Computed values

r2SCAN shifted to the HSE06 gap with spin–orbit coupling gives chloropyromorphite (Pb$_5$(PO$_4$)$_3$Cl) an onset of direct absorption at 1 per μm of 4.63 eV, a calculated onset above band gap of 0.46 eV, an onset of direct absorption at 10 per μm of 4.92 eV, a direct absorption at 589 nm of 0.00 per μm and an efficiency of an ideal solar cell 0.5 μm thick by direct absorption of 0.0 %.

PET-OMat-S (machine-learned potential) predicts that BaRhIrSn2 [I-4m2] has a lowest optical phonon at the zone centre (negative if imaginary) of 68.01 cm⁻¹.

r2SCAN+U predicts that Cu3 O8 Pb2 Sm1 Sr2 [P4/mmm, No. 123] has a volume of 14.5 Å³/atom.

r2SCAN meta-GGA predicts that tetragonal Ca$_2$Ni$_3$PtSn$_4$ [P$\bar{4}$m2] has a states at the Fermi level per eV per atom of its element (Ca 3d) of 0.34, a states at the Fermi level per eV per atom of its element (Ni 3d) of 0.53, a states at the Fermi level per eV per atom of its element (Pt 5d) of 0.37, a states at the Fermi level per eV per atom of its element (Sn 5s) of 0.037 and a states at the Fermi level per eV per atom of its element (Sn 5p) of 0.41.